Computed values

Calculations on V2O5 (P-1, #2) with r2SCAN shifted to the HSE06 gap yield a refractive index at long wavelengths of 2.22, an electronic permittivity of 4.95, a refractive index at 589 nm of 2.34, a birefringence at long wavelengths of 0.414, a birefringence at 589 nm of 0.493 and a Abbe number of 13. In the lab, V2O5 (Pmmn) shows a refractive index of 2.42 and an electronic permittivity of 4.

Calculations on Sr7Bi3O2 (I4/mmm, #139) with r2SCAN yield a lowest optical phonon at the zone centre (negative if imaginary) of 38.11 cm⁻¹.

Calculations on Ba3Mo2O8 (C2, #5) with r2SCAN+U shifted to the HSE06 gap yield a refractive index at long wavelengths of 2.03, an electronic permittivity of 4.13, a refractive index at 589 nm of 2.14, a birefringence at long wavelengths of 0.020, a birefringence at 589 nm of 0.053 and an onset of direct absorption at 1 per μm of 2.18 eV.

Calculations on C12H18NiO4 (P-1) with r2SCAN+rVV10 yield an elastic constant (C45) of 4.3 GPa, an elastic constant (C46) of 4.5 GPa and an elastic constant (C56) of 1.2 GPa.

Calculations on Cu2SnBr5 (I4/m, #87) with r2SCAN yield a formation energy of -0.6 eV/atom.

Calculations on DyCuGe (P6_3mc, #186) with r2SCAN yield a unscreened plasma energy of free electrons of 2.21 eV, a least unscreened plasma energy over polarisations of 1.41 eV, a lowest plasmon of 15.06 eV, a plasmonic quality −ε1/ε2 at 633 nm of 0.05, a sunlight absorbed by an opaque piece of 47 % and a daylight through a 10 nm film of 23 %.

With r2SCAN+rVV10, we obtain for K3BiSe3 (P2_13, #198) a theoretical least direct gap of 2.41 eV and a theoretical band gap with spin-orbit coupling of 2.02 eV.

Calculations on ZnGa10O16 (R3m, #160) with HSE06 yield a theoretical band gap of 4.0 eV.

Calculations on CaHf2O5 (P2_1/c, #14) with HSE06 yield a theoretical least direct gap of 5.38 eV and a theoretical band gap with spin-orbit coupling of 5.35 eV.

With HSE06 with spin–orbit coupling, we obtain for Cd2SnGeAs4 (I-4, #82) a undoped conductivity over relaxation time (300 K) of 0.00037 ×10¹⁸ per Ω m s, a undoped conductivity over relaxation time (600 K) of 0.052 ×10¹⁸ per Ω m s and a undoped conductivity over relaxation time (900 K) of 0.34 ×10¹⁸ per Ω m s.

With r2SCAN+rVV10, we obtain for KUH2Br8 (P-1, #2) a quadrupole coupling size (H) of 0.115 MHz and a highest NQR line (H) of 0.086 MHz.

With r2SCAN, we obtain for SC16 GaAs (Pa-3, #205) a nearest neighbours (Ga–As) of 2.41 Å.